First-principles data

| Compound | Symmetry | Case | Method | Remark | Result |
|---|---|---|---|---|---|
| LiTiF5 | C2/c, #15 | v_Li center | HSE06 hybrid DFT | - | charge-state transition level (+/-) referenced to the VBM 1.64 eV; charge-state transition level (+/-) under the CBM 4.74 eV |
| cubic boron arsenide | F-43m, #216 | v_As center | r2SCAN meta-GGA | v_As(+1) can rearrange into a lower defect; v_As(0) can rearrange into a lower defect | charge-state transition level (+/0) referenced to the VBM 0.50 eV |
| MgSO4 | Cmcm | N on O's site, site 8g at 0.23 0.46 0.25 | HSE06 hybrid DFT | further charges may be stable | charge-state transition level (0/-) referenced to the VBM 3.01 eV; charge-state transition level (0/-) under the CBM 4.78 eV |
| Ba3In2O6 | I4/mmm, #139 | Ba_i center | r²SCAN with HSE06 band edges | further charges may be stable | charge-state transition level (2+/+) referenced to the VBM 2.05 eV; charge-state transition level (2+/+) under the CBM 0.04 eV; charge-state transition level (+/0) referenced to the VBM 2.09 eV; charge-state transition level (+/0) under the CBM 0.01 eV |
| BiSb3Se6 | P2_1/m, #11 | Se_Bi center | r²SCAN+rVV10 with HSE06 band edges | further charges may be stable | charge-state transition level (+/-) referenced to the VBM 0.02 eV; charge-state transition level (+/-) under the CBM 0.80 eV |
| CdIn2GeAs4 | I-42m, #121 | Al_Ge center | HSE06 hybrid DFT | - | charge-state transition level (0/-) referenced to the VBM 0.02 eV; charge-state transition level (0/-) under the CBM 0.45 eV |
| CsSbH2Cl8 | P-1, #2 | Mo_Sb center | HSE06 hybrid DFT | - | charge-state transition level (+/0) referenced to the VBM 0.97 eV; charge-state transition level (+/0) under the CBM 2.43 eV; charge-state transition level (0/-) referenced to the VBM 2.72 eV; charge-state transition level (0/-) under the CBM 0.67 eV |
| monoclinic rubidium tantalate | - | H_i center | DD-RSH-CAM | - | charge-state transition level (+/-) referenced to the VBM 5.45 eV; charge-state transition level (+/-) under the CBM 1.55 eV |
| SbSe2 | C2/m, #12 | F_Se center, 4i site at (0.35, 0, 0.4) | DD-RSH-CAM | further charges may be stable | charge-state transition level (+/-) referenced to the VBM 1.20 eV; charge-state transition level (+/-) under the CBM 0.02 eV |
| KAgO | I4/mmm, #139 | Ni_Ag center | HSE06 hybrid DFT | - | charge-state transition level (+/0) referenced to the VBM 1.08 eV; charge-state transition level (+/0) under the CBM 1.86 eV |
| Cs2NaErCl6 | Fm-3m, #225 | Er_i center | HSE06 hybrid DFT | 4f levels left out | charge-state transition level (0/-) referenced to the VBM 6.30 eV; charge-state transition level (0/-) under the CBM 0.42 eV |
| PdGeSeS2 | C2/m, #12 | H_i center | r²SCAN+rVV10 with HSE06 band edges | further charges may be stable | charge-state transition level (+/-) referenced to the VBM 1.69 eV; charge-state transition level (+/-) under the CBM 0.36 eV |
| YSbSe3 | P2_1/m, #11 | Se_i center | r²SCAN+rVV10 with HSE06 band edges | further charges may be stable | charge-state transition level (0/2-) referenced to the VBM 0.75 eV; charge-state transition level (0/2-) under the CBM 0.58 eV |
| Zr2ON2 | P1, #1 | N_i center | r²SCAN with HSE06 band edges | further charges may be stable | charge-state transition level (0/-) referenced to the VBM 1.50 eV; charge-state transition level (0/-) under the CBM 1.15 eV; charge-state transition level (-/3-) referenced to the VBM 1.56 eV; charge-state transition level (-/3-) under the CBM 1.09 eV |
| Mg2HgS3 | Fdd2, #43 | N_S center, site multiplicity 16, Wyckoff letter b, coordinates 0, 0.25, 0.37 | HSE06 hybrid DFT | - | charge-state transition level (3+/2+) referenced to the VBM 0.25 eV; charge-state transition level (3+/2+) under the CBM 2.50 eV; charge-state transition level (2+/+) referenced to the VBM 0.69 eV; charge-state transition level (2+/+) under the CBM 2.06 eV; charge-state transition level (+/-) referenced to the VBM 0.93 eV; charge-state transition level (+/-) under the CBM 1.82 eV |
| CaWO4 (calcium tungstate) | I4_1/a, #88 | N_O center | HSE06 hybrid DFT | - | charge-state transition level (0/-) referenced to the VBM 2.23 eV; charge-state transition level (0/-) under the CBM 3.46 eV |